Computed values

According to r2SCAN, Cu4GaGe (space group Cmcm) has a PDOS(E_F) of copper 3d orbitals per eV per atom of Cu of 0.11, a PDOS(E_F) of gallium 4s orbitals per eV per atom of Ga of 0.075, a PDOS(E_F) of gallium 4p orbitals per eV per atom of Ga of 0.40, a PDOS(E_F) of germanium 4s orbitals per eV per atom of Ge of 0.074 and a PDOS(E_F) of germanium 4p orbitals per eV per atom of Ge of 0.52. At the r2SCAN level, Mg4Ru (space group I4/m) shows a PDOS(E_F) of ruthenium 4d orbitals per eV per atom of Ru of 0.80. According to r2SCAN+rVV10, C4H5EuN2O7S (space group P21/c) has a PDOS(E_F) of sulfur 3p orbitals per eV per atom of S of 0.002. According to r2SCAN, Ga3PdMg3 (space group C2/m) has a PDOS(E_F) of palladium 4d orbitals per eV per atom of Pd of 0.12, a PDOS(E_F) of gallium 4s orbitals per eV per atom of Ga of 0.058 and a PDOS(E_F) of gallium 4p orbitals per eV per atom of Ga of 0.35. According to r2SCAN+rVV10, Bi5Ca8P (space group I-4) has a PDOS(E_F) of calcium 3d orbitals per eV per atom of Ca of 0.27, a PDOS(E_F) of bismuth 6s orbitals per eV per atom of Bi of 0.006, a PDOS(E_F) of bismuth 6p orbitals per eV per atom of Bi of 1.14 and a PDOS(E_F) of phosphorus 3p orbitals per eV per atom of P of 0.24. At the r2SCAN level, Au2RhMg (space group I4/mmm) shows a PDOS(E_F) of rhodium 4d orbitals per eV per atom of Rh of 1.61 and a PDOS(E_F) of gold 5d orbitals per eV per atom of Au of 0.18. At the r2SCAN level, Zr3P (space group Pnma) shows a PDOS(E_F) of zirconium 4d orbitals per eV per atom of Zr of 0.93 and a PDOS(E_F) of phosphorus 3p orbitals per eV per atom of P of 0.091. According to r2SCAN, NbTi2Te (space group P4/mmm) has a PDOS(E_F) of titanium 3d orbitals per eV per atom of Ti of 0.82, a PDOS(E_F) of niobium 4d orbitals per eV per atom of Nb of 0.57, a PDOS(E_F) of tellurium 5s orbitals per eV per atom of Te of 0.020 and a PDOS(E_F) of tellurium 5p orbitals per eV per atom of Te of 0.085. According to r2SCAN, SnNi5Ca (space group Pnma) has a PDOS(E_F) of calcium 3d orbitals per eV per atom of Ca of 0.19, a PDOS(E_F) of nickel 3d orbitals per eV per atom of Ni of 0.94, a PDOS(E_F) of tin 5s orbitals per eV per atom of Sn of 0.074 and a PDOS(E_F) of tin 5p orbitals per eV per atom of Sn of 0.37. At the r2SCAN level, NbMgB4 (space group P6/mmm) shows a PDOS(E_F) of niobium 4d orbitals per eV per atom of Nb of 0.91 and a PDOS(E_F) of boron 2p orbitals per eV per atom of B of 0.19. According to r2SCAN+rVV10, InBi (space group Fm-3m) has a PDOS(E_F) of indium 5s orbitals per eV per atom of In of 0.11, a PDOS(E_F) of indium 5p orbitals per eV per atom of In of 0.28, a PDOS(E_F) of bismuth 6s orbitals per eV per atom of Bi of 0.029 and a PDOS(E_F) of bismuth 6p orbitals per eV per atom of Bi of 0.79. According to r2SCAN, Zn7Pd4La3 (space group C2/m) has a PDOS(E_F) of lanthanum 5d orbitals per eV per atom of La of 0.98, a PDOS(E_F) of lanthanum 4f orbitals per eV per atom of La of 0.12, a PDOS(E_F) of palladium 4d orbitals per eV per atom of Pd of 0.14 and a PDOS(E_F) of zinc 3d orbitals per eV per atom of Zn of 0.008. According to r2SCAN+rVV10, Am2SrSe4 (space group I-42d) has a PDOS(E_F) of strontium 4d orbitals per eV per atom of Sr of 0.074, a PDOS(E_F) of americium 6d orbitals per eV per atom of Am of 0.13, a PDOS(E_F) of americium 5f orbitals per eV per atom of Am of 1.76 and a PDOS(E_F) of selenium 4p orbitals per eV per atom of Se of 0.25. According to r2SCAN, SnInY4O (space group Cmcm) has a PDOS(E_F) of yttrium 4d orbitals per eV per atom of Y of 0.93, a PDOS(E_F) of indium 5s orbitals per eV per atom of In of 0.009, a PDOS(E_F) of indium 5p orbitals per eV per atom of In of 0.16, a PDOS(E_F) of tin 5s orbitals per eV per atom of Sn of 0.005, a PDOS(E_F) of tin 5p orbitals per eV per atom of Sn of 0.075 and a PDOS(E_F) of oxygen 2p orbitals per eV per atom of O of 0.036. According to r2SCAN, Co11TiZr (space group Imm2) has a PDOS(E_F) of zirconium 4d orbitals per eV per atom of Zr of 0.76, a PDOS(E_F) of titanium 3d orbitals per eV per atom of Ti of 0.82 and a PDOS(E_F) of cobalt 3d orbitals per eV per atom of Co of 0.64. At the r2SCAN level, Ca12Cu6Ga (space group Im-3) shows a PDOS(E_F) of calcium 3d orbitals per eV per atom of Ca of 0.62, a PDOS(E_F) of copper 3d orbitals per eV per atom of Cu of 0.051, a PDOS(E_F) of gallium 4s orbitals per eV per atom of Ga of 0.005 and a PDOS(E_F) of gallium 4p orbitals per eV per atom of Ga of 1.23.